First-principles data

compound  symmetry  theory  computed electronic band gap [eV]
cubic perovskite barium plumbate  -  DFT-r2SCAN  0.00
MgZnTiSnO6  R3  DD-PBE0  5.08
Cs2PbBr4  C2/m  DFT-HSE06  3.73
PtSnSe4  C2/m  DFT-HSE06  1.04